{"compound": "HfCr2", "space_group": "No. 194", "method": "r2SCAN meta-GGA", "DOS at EF [per eV per atom]": 0.57}
{"compound": "MnPd14Te", "space_group": "No. 38", "method": "r2SCAN meta-GGA", "DOS at EF [per eV per atom]": 1.13}
{"compound": "Mg3PdGa3", "space_group": "No. 12", "method": "r2SCAN meta-GGA", "DOS at EF [per eV per atom]": 0.25}
{"compound": "Mg3RhIn3", "space_group": "No. 12", "method": "r2SCAN meta-GGA", "DOS at EF [per eV per atom]": 0.31}
{"compound": "AgMnSeF2", "space_group": "No. 123", "method": "r2SCAN meta-GGA", "DOS at EF [per eV per atom]": 0.23}
{"compound": "Zr5Ge3B", "space_group": "No. 193", "method": "r2SCAN meta-GGA", "DOS at EF [per eV per atom]": 0.54}
{"compound": "NbV5C3", "space_group": "No. 12", "method": "r2SCAN meta-GGA", "DOS at EF [per eV per atom]": 0.65}
{"compound": "NbVWRu", "space_group": "No. 216", "method": "r2SCAN meta-GGA", "DOS at EF [per eV per atom]": 0.38}
{"compound": "Rh5Zn2GeB2", "space_group": "No. 127", "method": "r2SCAN meta-GGA", "DOS at EF [per eV per atom]": 0.21}
{"compound": "MnIn2F5", "space_group": "No. 60", "method": "r2SCAN+U", "DOS at EF [per eV per atom]": 0.21}
{"compound": "Ca2Bi3", "space_group": "Immm", "method": "r2SCAN+rVV10", "DOS at EF [per eV per atom]": 0.48}
{"compound": "MgCuZn3", "space_group": "No. 63", "method": "r2SCAN meta-GGA", "DOS at EF [per eV per atom]": 0.30}
{"compound": "Cu5SnGe", "space_group": "No. 123", "method": "r2SCAN meta-GGA", "DOS at EF [per eV per atom]": 0.28}
{"compound": "B2 ZrCu", "method": "r2SCAN meta-GGA", "DOS at EF [per eV per atom]": 0.52}
{"compound": "ScUTe3", "space_group": "Cmcm", "method": "r2SCAN+rVV10", "DOS at EF [per eV per atom]": 0.14}
{"compound": "Remeika phase La3Rh4Sn13", "method": "r2SCAN meta-GGA", "DOS at EF [per eV per atom]": 0.30}
{"compound": "Sc3Pd2Ga4", "space_group": "No. 12", "method": "r2SCAN meta-GGA", "DOS at EF [per eV per atom]": 0.32}
{"compound": "RuPd4Pt15", "space_group": "P4/mmm", "method": "r2SCAN meta-GGA", "DOS at EF [per eV per atom]": 1.63}
{"compound": "ZrAl4C4", "space_group": "No. 164", "method": "r2SCAN meta-GGA", "DOS at EF [per eV per atom]": 0.14}
{"compound": "Sc3NbPd12", "space_group": "No. 123", "method": "r2SCAN meta-GGA", "DOS at EF [per eV per atom]": 0.26}
{"compound": "Sc5GaGe2", "space_group": "No. 140", "method": "r2SCAN meta-GGA", "DOS at EF [per eV per atom]": 0.48}
{"compound": "Fr2CaZn3F12", "space_group": "No. 166", "method": "r2SCAN meta-GGA", "DOS at EF [per eV per atom]": 0.28}
{"compound": "Rb2Ag3PaBr12", "space_group": "R-3m", "method": "r2SCAN+rVV10", "DOS at EF [per eV per atom]": 0.058}
{"compound": "KLa4Te5", "space_group": "No. 71", "method": "r2SCAN+rVV10", "DOS at EF [per eV per atom]": 0.45}